## RbKNaP (P63mc)
DFT-r2SCAN results
onset of the high-absorption region (α ≥ 10/μm): 1.934 eV
reflectance at 589 nm: 33.21 %
refractive index at a wavelength of 589 nm: 3.356
imaginary refractive index (589 nm): 1.060
refractive index at a wavelength of 193 nm: 0.755
imaginary refractive index (193 nm): 0.888

## Zr₅Zn₂Sn (Fmmm, No. 69), neutral vacancy on the Zr sublattice (11-fold site), pure-element reservoirs, 32-atom supercell
DFT-HSE06 results
remark: doubtful: it includes the strain energy of another functional's geometry
formation energy: 1.92 eV

## Li4AlAsO6 (C2)
DFT-r2SCAN results
electron mass in a direction 14° away from the perpendicular to the b–c plane: 0.64 m₀
electron effective mass along [010]: 0.69 m₀
electron mass 14° off the c-axis: 1.1 m₀

## monolayer GaS on Al(110)
r²SCAN+rVV10 results
unrelaxed work of separation W_sep: 0.310 J m-2
vertical distance between the monolayer and the surface: 2.98 Å
work function Φ of the contact: 4.01 eV
ΔE_vac on adding the sheet: 0.0285 eV